Crystal & Symmetry & Method & Result \\
\hline
Cs₂RbBiF₆ & Fm3̄m & r²SCAN & average Bader volume per Cs atom 40.2 Å³; average Bader volume per Rb atom 24.1 Å³; average Bader volume per Bi atom 17.1 Å³; average Bader volume per F atom 19.0 Å³ \\
C₁₄H₁₆N₂O₂ & C2/c & r2SCAN+rVV10 & average Bader volume per C atom 10.3 Å³; average Bader volume per H atom 5.6 Å³; average Bader volume per O atom 12.6 Å³; average Bader volume per N atom 16.0 Å³ \\
ScHf4Al & C2/m & r²SCAN & average Bader volume per Sc atom 12.7 Å³; average Bader volume per Hf atom 23.0 Å³; average Bader volume per Al atom 22.8 Å³ \\
SrZrSiO5 & C2/c & r²SCAN & average Bader volume per Sr atom 17.0 Å³; average Bader volume per Zr atom 10.0 Å³; average Bader volume per Si atom 2.9 Å³; average Bader volume per O atom 15.6 Å³ \\
CaCoSi & P4/nmm & r2SCAN+rVV10 & average Bader volume per Ca atom 16.0 Å³; average Bader volume per Co atom 14.3 Å³; average Bader volume per Si atom 26.0 Å³ \\
ZrSnS₃ & P2₁/m & r2SCAN+rVV10 & average Bader volume per Zr atom 12.8 Å³; average Bader volume per Sn atom 22.2 Å³; average Bader volume per S atom 28.4 Å³ \\
Y4BiTeSe2 & P2/m & r2SCAN+rVV10 & average Bader volume per Y atom 16.7 Å³; average Bader volume per Bi atom 41.7 Å³; average Bader volume per Te atom 40.1 Å³; average Bader volume per Se atom 32.5 Å³ \\
Ba2Mg12In7 & P-3 & r²SCAN & average Bader volume per Ba atom 30.3 Å³; average Bader volume per Mg atom 9.9 Å³; average Bader volume per In atom 54.4 Å³ \\